{"compound": "AgNO3 (silver nitrate)", "space_group": "R3c", "method": "DFT-HSE06", "calculated band gap [eV]": 3.6}
{"compound": "HgRb2B9Se9", "space_group": "P-1", "method": "DFT-r2SCAN", "distance to the next valence band [eV]": 0.06}
{"compound": "titanium tungsten oxide (TiW18O38)", "space_group": "P3", "system": "temperature: 300, grain: 50", "method": "r2SCAN+U", "lattice thermal conductivity along c at 300 K by the Boltzmann equation in r2SCAN+U [W/(m K)]": 16.24, "share of the lattice thermal conductivity in r2SCAN+U at 300 K that is left in grains of 50 nm [%]": 24}
{"compound": "CsAgCdTe2", "space_group": "I-4m2", "method": "DFT-PBEsol", "lowest optical phonon at the zone centre (negative if imaginary) [cm⁻¹]": 25.86}
{"compound": "ordered Sc0.25Al0.75N", "space_group": "Cm", "system": "N_i center", "method": "r2SCAN with HSE06 band edges", "zero phonon line (hole capture at charge -1) [eV]": 2.65, "relaxation energy (hole capture at charge -1) [eV]": 0.97, "mean phonon energy (hole capture at charge -1) [meV]": 71, "lower bound on the Huang Rhys factor (hole capture at charge -1)": 13.7, "classical barrier to nonradiative capture (hole capture at charge -1) [eV]": 0.73, "emission peak if radiative (hole capture at charge -1) [eV]": 1.68}
{"compound": "BaGeSe3", "space_group": "Cmce", "method": "r2SCAN+rVV10 shifted to the HSE06 gap", "refractive index at 589 nm (along a)": 4.31, "refractive index at 589 nm (along b)": 2.58, "refractive index at 589 nm (along c)": 2.61}
{"compound": "silver bismuth scandium selenide (Ag2BiScSe4)", "space_group": "P2/m", "system": "p-type transport", "method": "HSE06+SOC", "highest power factor over relaxation time (with a coefficient of at least 100 microvolt per K, 300 K) [×10¹⁰ W/(m K² s)]": 3.6}
{"compound": "Na2Ba2B10O17(OH)2", "space_group": "C2", "system": "(10-1) surface, ending in OH (out of BOH) over O, BaBO2, B, B (out of BOH) and BO2", "method": "DFT-r2SCAN", "filled surface states above valence top [eV]": 0.70, "empty surface states below conduction bottom [eV]": 0.48, "tensile surface stress averaged over directions [N/m]": 0.6}
{"compound": "lead tungsten oxide (Pb2WO5)", "space_group": "C2/m", "system": "p-type transport", "method": "HSE06+SOC", "Seebeck coefficient at 900 K (doping 1e+18 per cm³) [μV/K]": 719, "Seebeck coefficient at 900 K (doping 1e+19 per cm³) [μV/K]": 521, "Seebeck coefficient at 900 K (doping 1e+20 per cm³) [μV/K]": 322, "Seebeck coefficient at 900 K (doping 1e+21 per cm³) [μV/K]": 123}
{"compound": "Th-Ga compound ThGa2", "space_group": "P6/mmm", "system": "p-type transport", "method": "r2SCAN+SOC", "remark": "The undoped crystal's own electrons and holes change the coefficient by 10 μV/K or more up to 10²¹ per cm³ at 300 K, up to 10²¹ at 600 K and up to 10²¹ at 900 K, and the second set's often at heavier doping and lower temperature too. Those values, of which some even have their sign reversed, hang on the overlap, and on giving electrons and holes the same relaxation time. r2SCAN can close a real gap", "Seebeck coefficient at 900 K (doping 1e+18 per cm³) [μV/K]": -57, "Seebeck coefficient at 900 K (doping 1e+19 per cm³) [μV/K]": -56, "Seebeck coefficient at 900 K (doping 1e+20 per cm³) [μV/K]": -53, "Seebeck coefficient at 900 K (doping 1e+21 per cm³) [μV/K]": 4}
{"compound": "Rb2O (111) with a WSe2 (0001) overlayer", "method": "r2SCAN+rVV10 with HSE06 band edges", "valence offset (film less substrate) [eV]": -0.0902, "conduction offset (film less substrate) [eV]": -1.42}
{"compound": "ordered Mg0.6Hg0.4Se", "space_group": "I-4m2", "system": "n-type carriers", "method": "r2SCAN+SOC", "highest power factor over relaxation time (300 K) [×10¹⁰ W/(m K² s)]": 1.5, "highest power factor over relaxation time (600 K) [×10¹⁰ W/(m K² s)]": 4.0, "highest power factor over relaxation time (900 K) [×10¹⁰ W/(m K² s)]": 6.6}